Calculated properties

When Pt6AgSb (#225) is calculated with r²SCAN, the total DOS at the Fermi energy calculated with SOC is 0.67 per eV per atom. When BaAu2In (#166) is calculated with r²SCAN, the total DOS at the Fermi energy calculated with SOC is 0.48 per eV per atom. When Ni2Pd2Pt5 (C2/m) is calculated with r²SCAN, the total DOS at the Fermi energy calculated with SOC is 0.94 per eV per atom. When ordered Hf0.5Zr0.5V2 (#22) is calculated with r²SCAN, the total DOS at the Fermi energy calculated with SOC is 1.10 per eV per atom and the atomisation energy per atom including spin-orbit effects is 4.98 eV per atom. We ran r2SCAN+rVV10 on HgSn2Bi2 (I4/mmm) and found that its total DOS at the Fermi energy calculated with SOC is 0.35 per eV per atom. We ran r²SCAN on ordered Sr0.5Ca0.5Sn3 (#166) and found that its total DOS at the Fermi energy calculated with SOC is 0.41 per eV per atom. We ran r²SCAN on Sr2Pd4SnAs3 (#115) and found that its total DOS at the Fermi energy calculated with SOC is 0.56 per eV per atom. We ran r²SCAN on Pt6Cu5Sn (#65) and found that its total DOS at the Fermi energy calculated with SOC is 0.44 per eV per atom. When La2IrCu3Sn4 (P-4m2) is calculated with r²SCAN, the total DOS at the Fermi energy calculated with SOC is 0.48 per eV per atom. We ran r²SCAN on LaPtGa2Si (#107) and found that its total DOS at the Fermi energy calculated with SOC is 0.29 per eV per atom. When Y4P2Te (#166) is calculated with r2SCAN+rVV10, the total DOS at the Fermi energy calculated with SOC is 0.41 per eV per atom. We ran r2SCAN+rVV10 on CaAg8Te6 (#148) and found that its total DOS at the Fermi energy calculated with SOC is 0.47 per eV per atom.